La3PtGa5O14 in P321, no. 150; r²SCAN; Raman shift of the strongest line 560 1/cm; integrated intensity of the strongest Raman line as a percentage of the total 11; scattering efficiency per unit path length and solid angle of the strongest Raman peak 58 ×10⁻⁹ per cm per sr; Raman scattering efficiency dS/dΩ summed over all modes 530 ×10⁻⁹ per cm per sr; average electronic dielectric constant 4.10
La6P3TeSe2 in C2/m, no. 12; r²SCAN+rVV10; DOS at the Fermi level (SOC included) 0.40 per eV per atom
2H-YCuO2 in P63/mmc, no. 194, -4.5% (0001) biaxial strain; GGA-PBEsol; lowest photon energy hν with α ≥ 10 μm⁻¹ 2.842 eV; spectral reflectance at 589 nm 19.39 %; n at 589 nm 2.573; k at 589 nm 0.000; n at 193 nm 1.835
ZrTiSb in P4/nmm, no. 129; r²SCAN; average volume per atom 21 A^3/atom